Calculated properties

Formula & Space group & Method & Result \\
\hline
Cs3PuS3 & P-1 & r2SCAN+rVV10 & density of states effective mass for electrons 19 m_e; 300 K effective density of conduction-band states N_C 2e+21 per cm³; energy separation to the next conduction band of the same spin 0.04 eV; m*_DOS,h 20 m_e; 300 K effective density of valence-band states N_V 2.3e+21 per cm³; spacing between the uppermost valence band and the next one of like spin 0.01 eV \\
NaBC₄O₈ & Cmcm & r²SCAN & density of states effective mass for electrons 6.7 m_e; 300 K effective density of conduction-band states N_C 4.4e+20 per cm³; ΔE to next CB 0.00 eV; effective mass of a hole (m*_h) 11 m_e; m*_DOS,h 13 m_e; 300 K effective density of valence-band states N_V 1.2e+21 per cm³ \\
NaLa₂InSe₄ & P2/m & r2SCAN+rVV10 & density of states effective mass for electrons 1.1 m_e; 300 K effective density of conduction-band states N_C 2.8e+19 per cm³; ΔE to next CB 0.05 eV; effective mass of a hole (m*_h) 0.33 m_e; m*_DOS,h 0.33 m_e; 300 K effective density of valence-band states N_V 4.7e+18 per cm³ \\
Rb₃Er₃PuS₈ & R3̄m & r2SCAN+rVV10 & density of states effective mass for electrons 6.4 m_e; 300 K effective density of conduction-band states N_C 4.1e+20 per cm³; energy separation to the next conduction band of the same spin 0.09 eV; opposite-spin CB edge relative to the overall CB minimum 1.15 eV; effective mass of a hole (m*_h) 1.9 m_e; m*_DOS,h 2.1 m_e \\
Rb₂GaAs₂ & P2₁/c & r2SCAN+rVV10 & density of states effective mass for electrons 0.98 m_e; 300 K effective density of conduction-band states N_C 2.4e+19 per cm³; ΔE to next CB 0.01 eV; effective mass of a hole (m*_h) 1.7 m_e; m*_DOS,h 2.4 m_e; 300 K effective density of valence-band states N_V 9.6e+19 per cm³ \\
C₂₂H₁₂N₄ & P1̄ & r2SCAN+rVV10 & density of states effective mass for electrons 5.8 m_e; 300 K effective density of conduction-band states N_C 3.5e+20 per cm³; ΔE to next CB 2.80 eV; effective mass of a hole (m*_h) 25 m_e; m*_DOS,h 11 m_e; 300 K effective density of valence-band states N_V 9e+20 per cm³ \\
TlIn₂WF₈ & C2/m & r2SCAN+U & density of states effective mass for electrons 2.2 m_e; 300 K effective density of conduction-band states N_C 8.3e+19 per cm³; energy separation to the next conduction band of the same spin 1.02 eV; effective mass of a hole (m*_h) 1.3 m_e; m*_DOS,h 3.7 m_e; 300 K effective density of valence-band states N_V 1.8e+20 per cm³ \\
Cs₂UO₂Se₂ & C2/m & r2SCAN+rVV10 & density of states effective mass for electrons 24 m_e; 300 K effective density of conduction-band states N_C 3e+21 per cm³; ΔE to next CB 0.00 eV; effective mass of a hole (m*_h) 3.4 m_e; m*_DOS,h 6.5 m_e; 300 K effective density of valence-band states N_V 4.2e+20 per cm³ \\